Calculations on Cl on the O site in V2O3(SeO3)2 (space group P2_1/c) (4e (0.06, 0.54, 0.84)) with r2SCAN+rVV10 with HSE06 band edges (remark: further charges may be stable) yield a full width at half maximum of the emission band at room temperature for hole capture at charge 0 of 0.55 eV.
Calculations on Mg9InSn2 (space group P4/mmm) with PBEsol yield a density of states within about 0.4 eV of the Fermi energy of 0.386 states/eV per atom, a VRH shear modulus G of 20.21 GPa, an aggregate Young's modulus Y (VRH) of 52.76 GPa, an elastic stiffness c11 of 74.41 GPa, an elastic stiffness c12 of 32.84 GPa and an elastic stiffness c13 of 28.60 GPa.
With r2SCAN, we obtain for HoCo4B (space group P6/mmm) a modulus of rigidity of 77.9 GPa, an elastic modulus (E) of 203 GPa, a Poisson's coefficient ν of 0.30, a ρ_calc of 9.37 g/cc, an inverse volume compressibility of 170 GPa and a universal elastic anisotropy (A_U) of 0.07.
With r2SCAN, we obtain for Nb6W2Mo (space group C2/m) a width of the photon-energy range with hyperbolic dispersion of 0.00 eV and a mean interband ε″ (800–2500 nm) of 31.